DFT results

BiInS3 (P21/m) by PET-OMat-S (machine-learned potential) -> cell volume V (Z = 2) 265.0 Å³
PbBi2ZrO6 (#146) by PBEsol -> cell volume V (hexagonal axes, Z = 3) 468.7 Å³
YAlSi (#187) by r2SCAN+D3(BJ)-ATM -> cell volume V 59.48 Å³, number of formula units Z 1
BiSc(BO3)2 (R-3) by r2SCAN+rVV10 -> cell volume V (hexagonal axes) 339.3 Å³, number of atoms in the cell 30, volume per atom 11.31 Å³
WC-type molybdenum mononitride by optB88-vdW -> cell volume V (Z = 1) 20.50 Å³
Hf4SbTe3 (#187) by LDA -> cell volume V 178.4 Å³, number of formula units Z 1
Au5In (#155) by r2SCAN -> cell volume V (hexagonal axes) 326.7 Å³, number of atoms in the cell 18
LiCo(PO4)(OH) (P-1) by r2SCAN+U -> cell volume V (18 atoms) 158.9 Å³
BaMgAg2Au3 (C2) by MACE-MPA-0 (machine-learned potential) -> cell volume V 308.2 Å³, number of formula units Z 2, volume per atom 22.01 Å³
Sc2Cu2S2TeSe (#8) by PBEsol -> cell volume V 319.6 Å³, number of formula units Z 2
MnGeN2 (R-3m) by PBEsol (remark: not the ground state) -> cell volume V (hexagonal axes, Z = 3) 124.5 Å³
MgRuIrSi (#216) by r2SCAN -> cell volume V (Z = 4) 211.2 Å³